Calculated properties

| crystal | space group | method | unit-cell volume [Å³] | number of atoms in the cell | volume per atom [Å³] |
|---|---|---|---|---|---|
| Zr4Cu2In5 | P2/m | r2SCAN | 224.8 | 11 | 20.44 |